Simulation summary

Q: What does r²SCAN+U and HSE06 give for Sr<sub>6</sub>Co<sub>5</sub>O<sub>15</sub> in C2, #5?
A: The electronic permittivity is 4.80, the ionic permittivity is 16.4, the refractive index is 2.19, the birefringence is 0.544, the reflectance below the gap is 0.139 and the electronic polarisability is 43.6 Å³ per formula unit.

Task: estimate the r²SCAN result for Mg<sub>2</sub>InTaN<sub>4</sub> in I-42m, #121.
Answer: gap slope with pressure 40.7 meV/GPa, theoretical gap slope with log volume -5.68 eV, theoretical least direct gap slope with log volume -4.21 eV and hydrostatic bulk modulus 140 GPa

Task: estimate the r²SCAN+rVV10 result for TiNbSe<sub>4</sub> in C2/m, #12.
Answer: shear modulus 28.6 GPa, Young's modulus 69.7 GPa, Poisson ratio 0.22, density 5.73 g/cm³, hydrostatic bulk modulus 34.7 GPa and universal anisotropy index 2.7

Task: estimate the LDA result for CsRbLi<sub>2</sub>S<sub>2</sub> in P4mm, #99.
Answer: theoretical smallest direct gap 2.468 eV

Q: What does r²SCAN with HSE06 band edges give for C at the O position (CO) in tetragonal zirconia?
A: The unpaired electrons (charge +4) is 0.00, the unpaired electrons (charge +2) is 0.00, the unpaired electrons (charge +1) is 1, the unpaired electrons (charge 0) is 0.00 and the unpaired electrons (charge -2) is 0.00.

Task: estimate the MACE-MPA-0 (machine-learned potential) result for Pt<sub>2</sub>Pd<sub>2</sub>GeSi<sub>3</sub> in Pm, #6.
Answer: volume 15.4 Å³/atom

Task: estimate the r²SCAN+SOC result for a (11-20) slab of RbBiF<sub>6</sub> (rubidium hexafluorobismuthate) in R-3, #148 (15.7 Å thick film).
Answer: surface electron affinity 6.33 eV

Q: What does HSE give for Ir<sub>2</sub>In<sub>2</sub>B in Immm, #71?
A: The elastic Debye temperature is 311.5 K.

Q: What does HSE give for Al on Ga's site next to S on N's site in wurtzite GaN in P63mc?
A: The net spin moment (charge +1) is 0 μB.

Q: What does r²SCAN+rVV10 give for Bi<sub>3</sub>In<sub>3</sub>Se<sub>8</sub> in R-3m, #166?
A: The net moment is 0.00 μB/atom.

Task: estimate the r²SCAN with HSE06's shift result for amorphous (In<sub>0.72</sub>Ga<sub>0.28</sub>)<sub>2</sub>O<sub>3</sub> (remark: a learned potential made the glass).
Answer: refractive index at 633 nm 2.076

Q: What does r²SCAN give for Pd<sub>5</sub>Au<sub>5</sub>In<sub>2</sub> in C2/m, #12?
A: The energy of formation is -0.32 eV/atom.

Q: What does r²SCAN shifted to the HSE06 gap give for elpasolite Cs<sub>2</sub>NaTbF<sub>6</sub>?
A: The onset of direct absorption at 10 per μm is 10.13 eV, the direct absorption at 589 nm is 0.00 per μm and the efficiency of an ideal solar cell 0.5 μm thick by direct absorption is 0.0 %.

Q: What does r²SCAN+rVV10 with HSE06 band edges give for RbTbS<sub>2</sub>(10-11)/Cu<sub>2</sub>MgSiS<sub>4</sub>(110) (remark: 4f levels left out)?
A: The valence offset (film less substrate) is -0.49 eV and the conduction offset (film less substrate) is -0.47 eV.

Q: What does r²SCAN+rVV10 shifted to the HSE06 gap give for RbK₂AsBr₆ in R3, #146?
A: The refractive index at long wavelengths is 1.91, the electronic permittivity is 3.64, the refractive index at 589 nm is 2.00, the birefringence at long wavelengths is 0.006, the birefringence at 589 nm is 0.006 and the Abbe number is 13.

Q: What does r²SCAN give for Co<sub>2</sub>Pd in I4/mmm, #139?
A: The states at the Fermi level per eV per atom of its element (Co 3d) is 0.83 and the states at the Fermi level per eV per atom of its element (Pd 4d) is 0.39.

Task: estimate the r²SCAN result for SrAl2Sb2O7 in R32.
Answer: volume 16.1 Å³/atom

Q: What does GGA-PBEsol give for ScYSe3 in P21/m (on the lattice of ScBiSe3)?
A: The lowest optical phonon at the zone centre (negative if imaginary) is 40.36 cm⁻¹.

Task: estimate the r²SCAN+rVV10 result for Cs<sub>3</sub>Na<sub>2</sub>Br<sub>5</sub> in Immm, #71.
Answer: hole mass (along b) 1.7 m_e, hole mass (along a) 4.4 m_e and hole mass (along c) 7.3 m_e

Task: estimate the r²SCAN result for LiGaAs<sub>2</sub>O<sub>7</sub> in C2, #5.
Answer: volume 11.3 Å³/atom

Q: What does r²SCAN with HSE06 band edges give for Al at the Be position (AlBe) in Zn<sub>2</sub>BeO<sub>3</sub> in Imm2, #44 (remark: further charges may be stable)?
A: The transition level above valence band (+1/0) is 3.52 eV and the transition level below conduction band (+1/0) is 0.06 eV.

Task: estimate the r²SCAN result for Ag<sub>2</sub>InBS<sub>4</sub> in I-4, #82 (for T = 300 K).
Answer: lattice thermal conductivity 0.64 W/(m K), isotopically pure lattice thermal conductivity 0.65 W/(m K), lattice thermal conductivity in 100 nm grains 0.59 W/(m K), lattice thermal diffusivity 0.36 mm²/s, isochoric heat capacity 1.78 MJ/(m³ K) and heat capacity weighted anharmonic linewidth percent of frequency 4.1

Task: estimate the r²SCAN-L result for Cs2LiScCl6 in P-3m1.
Answer: mean electron mass 3.39 m_e

Q: What does r²SCAN+U give for MnZr2TaO8 in C2/m?
A: The bulk modulus is 202 GPa.

Task: estimate the r²SCAN result for CoRhIr<sub>6</sub> in P4/mmm, #123.
Answer: log moment slope with log volume 1.29 and hydrostatic bulk modulus 336 GPa

Task: estimate the r²SCAN+rVV10 result for P (phosphorus) in Pmna, #53.
Answer: field gradient Vzz (P) -8.02 ×10²¹ V/m² and field gradient's asymmetry (P) 0.08

Q: What does r²SCAN give for MgHfO<sub>3</sub> (magnesium hafnate) in R-3, #148?
A: The density is 7.27 g/cm³, the energy above competing phases is 56 meV/atom and the cohesive energy is 6.73 eV/atom.

Task: estimate the r²SCAN with HSE06's shift result for amorphous Si-Sr-B-O-N (cation ratio Si:Sr:B = 59:34:7, N/(N+O) = 0.14) (remark: a learned potential made the glass).
Answer: theoretical Tauc gap 5.560 eV and refractive index at 633 nm 1.666

Q: What does DD-RSH-CAM give for an As-site vacancy (VAs) in CuAu-type InGaAs<sub>2</sub>?
A: The transition level above valence band (+1/0) is 0.80 eV and the transition level below conduction band (+1/0) is 0.00 eV.

Q: What does r²SCAN+rVV10 give for hexagonal CdSe(0001)A with an Ag(111) overlayer (remark: this method failed a lab check: work of separation)?
A: The work of separation is 0.84 J/m².

Q: What does r²SCAN give for Sr<sub>2</sub>InRuO<sub>6</sub> in C2/m, #12?
A: The mean spins with what they induce (Ru) is 3 μB.

Q: What does r²SCAN shifted to the HSE06 gap + SOC give for KAcTe<sub>2</sub> in R-3m, #166?
A: The theoretical onset above band gap is 0.47 eV, the onset of direct absorption at 10 per μm is 2.95 eV, the direct absorption at 589 nm is 0.00 per μm and the efficiency of an ideal solar cell 0.5 μm thick by direct absorption is 6.9 %.